Calculated properties

Al4PtCa (Cmcm) was studied in r2SCAN, where its unit cell volume equals 449.0 Å³, its number of atoms in the cell equals 24 and its volume per atom equals 18.71 Å³.
HgTlCl (P4/nmm) was studied in r2SCAN, where its unit cell volume (Z = 2) equals 182.3 Å³.
Within PBEsol, Zr2SrBaO6 (I-42m) is found to have a unit cell volume of 282.5 Å³ and a number of formula units Z of 2.
WNbS3Se (C2/m) was studied in PBE+D3(BJ), where its unit cell volume (Z = 4) equals 448.0 Å³ and its volume per atom equals 18.67 Å³.
Within rev-vdW-DF2, α-germanium monoselenide is found to have a unit cell volume of 189.1 Å³ and a number of formula units Z of 4.
Within r2SCAN, AlHfSr2O6 (Fm-3m) is found to have a unit cell volume (40 atoms) of 491.8 Å³ and a volume per atom of 12.30 Å³.
fcc iridium was studied in B3LYP, where its unit cell volume (4 atoms) equals 58.64 Å³.
Within PBEsol, Hf2TeSe (Pc) is found to have a unit cell volume (8 atoms) of 167.2 Å³.
YFe2Ga3 (Cmcm) was studied in r2SCAN, where its unit cell volume equals 400.1 Å³ and its number of formula units Z equals 4.
Within MEAM (force field), V8Pt (I4/mmm) is found to have a unit cell volume (Z = 2) of 252.2 Å³.
Within LDA, ZnAuPt (I4mm) is found to have a unit cell volume of 88.19 Å³ and a number of formula units Z of 2.
NiFe (Pmmn) was studied in PBEsol, where its unit cell volume (4 atoms) equals 43.27 Å³.